Calculated properties

Crystal & Theory & Remark & Result \\
\hline
non-crystalline Ge$_{0.34}$Te$_{0.16}$Se$_{0.5}$ & r2SCAN+rVV10 & a learned potential made the glass & harmonic heat capacity (500 K) 0.289 J/(g K); harmonic heat capacity (600 K) 0.291 J/(g K) \\
amorphous P5Te49Se46 & r2SCAN+rVV10 & a learned potential made the glass & harmonic heat capacity (500 K) 0.245 J/(g K); harmonic heat capacity (600 K) 0.246 J/(g K) \\
amorphous H40N30B20Si10 at 1.727 g/cm³ & r2SCAN+rVV10 & a learned potential made the glass & harmonic heat capacity (100 K) 0.311 J/(g K); harmonic heat capacity (150 K) 0.498 J/(g K); harmonic heat capacity (200 K) 0.685 J/(g K); harmonic heat capacity (250 K) 0.868 J/(g K); harmonic heat capacity (300 K) 1.04 J/(g K); harmonic heat capacity (400 K) 1.34 J/(g K) \\
a-Si$_{18.2}$B$_{9.5}$Al$_{8.7}$O$_{63.6}$ & r2SCAN+rVV10 & a learned potential made the glass & harmonic heat capacity (100 K) 0.278 J/(g K); harmonic heat capacity (150 K) 0.434 J/(g K); harmonic heat capacity (200 K) 0.568 J/(g K); harmonic heat capacity (250 K) 0.683 J/(g K); harmonic heat capacity (300 K) 0.779 J/(g K); harmonic heat capacity (400 K) 0.927 J/(g K) \\